{"formula": "intermetallic Hf2FeAl", "sg": "P4/mmm", "xc": "PBEsol+DMFT", "max. long-lived d moment (PM state) [μB]": 0.892, "largest instantaneous d-shell magnetic moment [μB]": 1.859, "quasi-particle mass in units of the bare band mass": 2.047}
{"formula": "Cs2Sr2AsBi", "sg": "P4mm", "case": "neutral As interstitial, 24-atom cell", "xc": "hybrid DFT (HSE06)", "calculated max. energy gap near EF [eV]": 0.647, "calculated HOMO-LUMO gap [eV]": 0.647, "total magnetization of the cell [μB]": 1, "highest spin moment of any atom [μB]": 0.226}
{"formula": "titanium molybdenum silicide Ti3MoSi2", "sg": "Fmm2", "xc": "DFT (r2SCAN)", "theoretical density [g/cc]": 5.441, "mean nearest-neighbour distance [Å]": 2.552, "lattice parameter along the a axis [Å]": 4.953, "b [Å]": 8.433, "length of lattice vector c [Å]": 8.643, "average distance from the Ti site to its 15 nearest neighbors [Å]": 2.953}
{"formula": "HfN(100) on a hexagonal MoTe2(0001) substrate", "xc": "r2SCAN+rVV10", "minimum interfacial distance [Å]": 3.08, "interface dipole [eV]": -2.00}
{"formula": "nickel selenide Ni2Se", "sg": "Cmcm", "case": "uniaxial [001] strain of +1%", "xc": "DFT (r2SCAN)", "near-Fermi-level density of states (DOS, window half-width ≈ 0.2 eV) [states/eV per atom]": 1.045}
{"formula": "lithium manganese oxide Li4MnO4", "sg": "P-1", "xc": "r2SCAN+U", "electron band mass [m_0]": 1.60}
{"formula": "intermetallic TiCoRuAl", "sg": "F-43m", "case": "conduction-band electrons", "xc": "HSE06 with spin–orbit coupling", "maximum S²σ/τ at room temperature [×10¹⁰ W/(m K² s)]": 45, "maximum S²σ/τ at 600 K [×10¹⁰ W/(m K² s)]": 84, "maximum S²σ/τ at 900 K [×10¹⁰ W/(m K² s)]": 120}
{"formula": "amorphous InGaZnO4", "case": "interstitial N", "xc": "hybrid DFT (HSE06)", "remark": "this method failed its lab check; a learned potential made the glass; often metastable", "SD of the (-1/-2) level above EV over sites [eV]": 0.43, "SD of the (-2/-3) level above EV over sites [eV]": 0.37, "SD of the (-1/-3) level above EV over sites [eV]": 0.33}
{"formula": "Bi6GeTe10", "sg": "R-3m", "case": "conduction-band electrons", "xc": "r2SCAN with spin–orbit coupling", "remark": "The undoped crystal's own electrons and holes change the coefficient by 10 μV/K or more up to 10¹⁹ per cm³ at 300 K, up to 10¹⁹ at 600 K and up to 10²⁰ at 900 K, and the second set's often at heavier doping and lower temperature too. Those values hang on the gap, and on giving electrons and holes the same relaxation time. r2SCAN usually makes a gap too narrow. HSE06 gives these bands a gap of 0.02 eV", "thermopower S with 1e+18 carriers/cm³ at room temperature [μV/K]": -57, "thermopower S with 1e+19 carriers/cm³ at room temperature [μV/K]": -149, "thermopower S with 1e+20 carriers/cm³ at room temperature [μV/K]": -59}
{"formula": "intermetallic Ta2CrPt9", "sg": "P4/mmm", "xc": "DFT (r2SCAN)", "average Bader charge of Ta [e]": 1.86, "average Bader charge of Cr [e]": 1.08, "average Bader charge of Pt [e]": -0.53}
{"formula": "intermetallic CaTiPd6", "sg": "P4/mmm", "xc": "DFT (r2SCAN)", "average Bader charge of Ca [e]": 1.32, "average Bader charge of Ti [e]": 1.60, "average Bader charge of Pd [e]": -0.49}
{"formula": "RbBiMo2O8 (rubidium bismuth molybdate)", "sg": "P21/c", "case": "(010)-oriented surface", "xc": "DFT (r2SCAN)", "surface energy σ [J m⁻²]": 0.25}